First-principles data

formula  symmetry  system  method  result
Cd$_3$BeS$_4$  No. 215  point defect Ni$_\text{Cd}$  r2SCAN with HSE06 band edges  spectral width of the emission at room temperature (e⁻ capture, initial q = +1) 0.39 eV
beta-Li$_3$PO$_4$  No. 31  point defect S$_\text{O}$, site multiplicity 4, Wyckoff letter b, coordinates 0.21, 0.69, 0.4  r2SCAN with HSE06 band edges  spectral width of the emission at room temperature (e⁻ capture, initial q = +1) 0.76 eV
andalusite (Al$_2$SiO$_5$)  -  point defect Mn$_\text{Al}$, 4e (0, 0, 0.24)  r2SCAN with HSE06 band edges  300 K emission peak width (FWHM) for capture of a VBM hole by the -1 charge state 0.84 eV
CoPSe  Pbca  Se vacancy  r2SCAN with HSE06 band edges  spectral width of the emission at room temperature (e⁻ capture, initial q = +1) 0.27 eV